| Compound | Space group | Theory | Remark | Result |
|---|---|---|---|---|
| Ru3Sn2Si | Cmmm | SevenNet-l3i5 (machine-learned potential) | doubtful: it relaxed to a cell whose proportions differ from the given one's by over 8% | cell volume (Z = 2) 197.8 Å³; volume per atom 16.48 Å³ |
| SnPbHf2O6 | Amm2 | DFT (r2SCAN) | - | cell volume (20 atoms) 283.0 Å³; volume per atom 14.15 Å³ |
| GeSb2S4 | I-4m2 | rev-vdW-DF2 | - | cell volume (14 atoms) 323.5 Å³; volume per atom 23.11 Å³ |
| HfZr | P4/mmm | r²SCAN+rVV10 | - | cell volume 45.24 Å³; number of atoms in the cell 2 |
| InGa3P2Sb2 | P3m1 | PET-OMat-S (machine-learned potential) | - | cell volume 214.2 Å³; number of formula units Z 1 |
| La8Co3Pd | R-3m | SOGGA | - | cell volume (hexagonal axes) 989.3 Å³; number of formula units Z 3 |
| SrCd2Sb2 | P-3m1 | DFT (PBEsol) | - | cell volume 148.4 Å³; number of formula units Z 1; volume per atom 29.68 Å³ |
| Co3PtCu4 | P2/m | MACE-MPA-0 (machine-learned potential) | - | cell volume (8 atoms) 97.91 Å³ |
| Li2PbPAs | P4mm | PET-OMAD-S (machine-learned potential) | - | cell volume 104.9 Å³; number of atoms in the cell 5 |
| Si4C | I41/amd | DFT (r2SCAN) | - | cell volume 315.2 Å³; number of formula units Z 4 |
| TlBiS2 | R-3m | HSEsol | - | cell volume (hexagonal axes, Z = 3) 314.8 Å³ |
| NdSBr | P21/c | MACE-MPA-0 (machine-learned potential) | - | cell volume (Z = 4) 346.6 Å³ |
| Zr2Si | I4/mcm | DFT (r2SCAN) | - | cell volume (Z = 4) 232.8 Å³; volume per atom 19.40 Å³ |
| Pd2ZnSi2 | C2/m | HSE12 | - | cell volume 159.4 Å³; number of formula units Z 2; volume per atom 15.94 Å³ |
| ErCl3 | C2/m | r²SCAN+rVV10 | - | cell volume 464.2 Å³; number of atoms in the cell 16 |
| Ac3Os | Fddd | DFT (r2SCAN) | - | cell volume 2678 Å³; number of formula units Z 16 |
| Li7AuN2 | Cmmm | r²SCAN+rVV10 | - | cell volume 252.4 Å³; number of atoms in the cell 20 |
| 2H-WSe2 | P63/mmc | PET-OMAD-S+D3(BJ) (machine-learned potential) | - | cell volume 113.0 Å³; number of atoms in the cell 6; volume per atom 18.83 Å³ |
| SnVPtS6 | Cm | r²SCAN+D3(BJ) | - | cell volume (18 atoms) 359.9 Å³ |
| W2Ti3C5 | R-3m | DFT (PBEsol) | - | cell volume (hexagonal axes, Z = 3) 301.2 Å³ |
| Ag2Se | P42/m | DFT (r2SCAN) | - | cell volume 295.1 Å³; number of atoms in the cell 12; volume per atom 24.59 Å³ |
| ScInN2 | P3m1 | SevenNet-0 (machine-learned potential) | - | cell volume 61.07 Å³; number of formula units Z 1; volume per atom 15.27 Å³ |
| rutile TiO2 | P42/mnm | GFN1-xTB (tight binding) | - | cell volume 55.57 Å³; number of formula units Z 2; volume per atom 9.262 Å³ |
| greenockite (CdS) | - | HSE06+D3 | - | cell volume 98.08 Å³; number of atoms in the cell 4 |